Simulation summary

r2SCAN+U predicts that Mg14NiO16Sr (Pmmm, No. 47) has an absolute value of the nuclear quadrupole coupling constant of nickel of 41.7 MHz and a highest ν_NQR(Ni) of 20.9 MHz.

DFT-r2SCAN predicts that CoHC5O4 (C2/m) has an absolute value of the nuclear quadrupole coupling constant of hydrogen of 0.197 MHz and a highest ν_NQR(H) of 0.150 MHz.

DFT-r2SCAN gives Cr4GaAl (P4/mmm) an absolute value of the nuclear quadrupole coupling constant of aluminum of 1.48 MHz and a highest ν_NQR(Al) of 0.444 MHz.

r2SCAN+rVV10 gives CoCrRbTe3 (P21/m, No. 11) an absolute value of the nuclear quadrupole coupling constant of cobalt of 29.3 MHz, a highest ν_NQR(Co) of 6.16 MHz, a chromium electric field gradient (V_zz) of 0.60 ×10²¹ V/m², an asymmetry parameter of the electric field gradient at Cr of 0.22, an absolute value of the nuclear quadrupole coupling constant of chromium of 2.17 MHz and a highest ν_NQR(Cr) of 1.10 MHz.

DFT-r2SCAN predicts that Nd3BeCrS7 (P63) has an absolute value of the nuclear quadrupole coupling constant of chromium of 3.57 MHz and a highest ν_NQR(Cr) of 1.78 MHz.

r2SCAN+rVV10 predicts that Cr3GaTe8Zn2 (R-3m, No. 166) has an absolute value of the nuclear quadrupole coupling constant of gallium of 1.89 MHz, a highest ν_NQR(Ga) of 0.943 MHz, a chromium electric field gradient (V_zz) of 1.08 ×10²¹ V/m², an asymmetry parameter of the electric field gradient at Cr of 0.95, an absolute value of the nuclear quadrupole coupling constant of chromium of 3.90 MHz and a highest ν_NQR(Cr) of 2.23 MHz.

DFT-r2SCAN gives Hf3N8Sc3Ti (R-3m, No. 166) an absolute value of the nuclear quadrupole coupling constant of hafnium of 671 MHz, a highest ν_NQR(Hf) of 141 MHz, a titanium electric field gradient (V_zz) of 0.05 ×10²¹ V/m², an asymmetry parameter of the electric field gradient at Ti of 0.00, an absolute value of the nuclear quadrupole coupling constant of titanium of 0.273 MHz and a highest ν_NQR(Ti) of 0.058 MHz.

DFT-r2SCAN predicts that GaPt2Zr (Cmcm, No. 63) has an absolute value of the nuclear quadrupole coupling constant of gallium of 12.4 MHz and a highest ν_NQR(Ga) of 6.96 MHz.

DFT-r2SCAN predicts that MgN4TaZr2 (P2/m, No. 10) has an absolute value of the nuclear quadrupole coupling constant of tantalum of 533 MHz and a highest ν_NQR(Ta) of 114 MHz.

DFT-r2SCAN predicts that BiGa2La8 (C2/m, No. 12) has an absolute value of the nuclear quadrupole coupling constant of bismuth of 108 MHz and a highest ν_NQR(Bi) of 16.9 MHz.

DFT-r2SCAN predicts that NbRuTa3 (C2/m, No. 12) has an absolute value of the nuclear quadrupole coupling constant of ruthenium of 47.2 MHz and a highest ν_NQR(Ru) of 14.2 MHz.

r2SCAN+rVV10 predicts that Ag2CuKTe2 (C2/m, No. 12) has an absolute value of the nuclear quadrupole coupling constant of copper of 15.3 MHz and a highest ν_NQR(Cu) of 8.31 MHz.

DFT-r2SCAN gives AlMnRuTa (P4mm, No. 99) an absolute value of the nuclear quadrupole coupling constant of manganese of 17.5 MHz, a highest ν_NQR(Mn) of 4.71 MHz, a ruthenium electric field gradient (V_zz) of -6.18 ×10²¹ V/m², an asymmetry parameter of the electric field gradient at Ru of 0.05, an absolute value of the nuclear quadrupole coupling constant of ruthenium of 68.7 MHz and a highest ν_NQR(Ru) of 20.6 MHz.

r2SCAN+rVV10 predicts that Ba2CuPd (R3m, No. 160) has an absolute value of the nuclear quadrupole coupling constant of copper of 35.7 MHz and a highest ν_NQR(Cu) of 17.8 MHz.

DFT-r2SCAN predicts that B2La2Rh5Zn (P4/mbm, No. 127) has an absolute value of the nuclear quadrupole coupling constant of zinc of 6.50 MHz, a highest ν_NQR(Zn) of 1.95 MHz, a boron electric field gradient (V_zz) of 0.39 ×10²¹ V/m², an asymmetry parameter of the electric field gradient at B of 0.81, an absolute value of the nuclear quadrupole coupling constant of boron of 0.388 MHz and a highest ν_NQR(B) of 0.214 MHz.

r2SCAN+U predicts that KNp3O12Rb4 (I4/mmm, No. 139) has an absolute value of the nuclear quadrupole coupling constant of potassium of 0.221 MHz and a highest ν_NQR(K) of 0.111 MHz.